First-principles data

SrRuAs2 (P4/nmm) by r²SCAN => Sr-4d N(EF) per eV per Sr atom 0.22, Ru-4d N(EF) per eV per Ru atom 0.81, As-4s N(EF) per eV per As atom 0.008, As-4p N(EF) per eV per As atom 0.25
intermetallic Ba₂AuBi₃ (Pmm2) by r²SCAN+rVV10 => Ba-5d N(EF) per eV per Ba atom 0.27, Au-5d N(EF) per eV per Au atom 0.058, Bi-6s N(EF) per eV per Bi atom 0.042, Bi-6p N(EF) per eV per Bi atom 0.44
intermetallic PdAuZn₅ (P4/mmm) by r²SCAN => Pd-4d N(EF) per eV per Pd atom 0.16, Au-5d N(EF) per eV per Au atom 0.040, Zn-3d N(EF) per eV per Zn atom 0.006
niobium tin germanide (Nb₈Sn₂Ge) (C2/m) by r²SCAN => Nb-4d N(EF) per eV per Nb atom 0.80, Sn-5s N(EF) per eV per Sn atom 0.028, Sn-5p N(EF) per eV per Sn atom 0.12, Ge-4s N(EF) per eV per Ge atom 0.018, Ge-4p N(EF) per eV per Ge atom 0.11
intermetallic Zr₈Fe₃Cu (C222) by r²SCAN => Zr-4d N(EF) per eV per Zr atom 1.05, Fe-3d N(EF) per eV per Fe atom 0.94, Cu-3d N(EF) per eV per Cu atom 0.13
intermetallic Fe₇Co (Immm) by r²SCAN => Fe-3d N(EF) per eV per Fe atom 0.55, Co-3d N(EF) per eV per Co atom 0.22
intermetallic V₈Cr₂Mn (C2/m) by r²SCAN => V-3d N(EF) per eV per V atom 1.01, Cr-3d N(EF) per eV per Cr atom 0.68, Mn-3d N(EF) per eV per Mn atom 0.52
CaRhGeSi2 (I4mm) by r²SCAN => Ca-3d N(EF) per eV per Ca atom 0.24, Rh-4d N(EF) per eV per Rh atom 0.37, Ge-4s N(EF) per eV per Ge atom 0.033, Ge-4p N(EF) per eV per Ge atom 0.31, Si-3p N(EF) per eV per Si atom 0.27
intermetallic TaFe₂Pd₈ (C2/m) by r²SCAN => Ta-5d N(EF) per eV per Ta atom 0.84, Fe-3d N(EF) per eV per Fe atom 0.71, Pd-4d N(EF) per eV per Pd atom 0.25
scandium ruthenium carbide (Sc₂RuC₂) (P4/mbm) by r²SCAN => Sc-3d N(EF) per eV per Sc atom 0.20, Ru-4d N(EF) per eV per Ru atom 0.45, C-2p N(EF) per eV per C atom 0.078
intermetallic ScCoAl (Pnma) by r²SCAN => Sc-3d N(EF) per eV per Sc atom 0.81, Co-3d N(EF) per eV per Co atom 0.73, Al-3p N(EF) per eV per Al atom 0.44
Ge5 La8 Se1 (I4̄) by r²SCAN => La-5d N(EF) per eV per La atom 1.02, La-4f N(EF) per eV per La atom 0.086, Ge-4s N(EF) per eV per Ge atom 0.008, Ge-4p N(EF) per eV per Ge atom 0.13, Se-4p N(EF) per eV per Se atom 0.054
iron rhodium boride (FeRh₆B₃) (Cm) by r²SCAN => Fe-3d N(EF) per eV per Fe atom 0.68, Rh-4d N(EF) per eV per Rh atom 0.88, B-2p N(EF) per eV per B atom 0.13
yttrium tin telluride (Y₄SnTe₃) (I4/mmm) by r²SCAN+rVV10 => Y-4d N(EF) per eV per Y atom 0.63, Sn-5s N(EF) per eV per Sn atom 0.004, Sn-5p N(EF) per eV per Sn atom 0.13, Te-5s N(EF) per eV per Te atom 0.005, Te-5p N(EF) per eV per Te atom 0.065
yttrium nickel germanide (Y₃Ni₇Ge₄) (C2/m) by r²SCAN => Y-4d N(EF) per eV per Y atom 0.50, Ni-3d N(EF) per eV per Ni atom 0.64, Ge-4s N(EF) per eV per Ge atom 0.027, Ge-4p N(EF) per eV per Ge atom 0.46
zirconium copper germanide (ZrCu₃Ge₂) (C2/m) by r²SCAN => Zr-4d N(EF) per eV per Zr atom 0.63, Cu-3d N(EF) per eV per Cu atom 0.076, Ge-4s N(EF) per eV per Ge atom 0.015, Ge-4p N(EF) per eV per Ge atom 0.20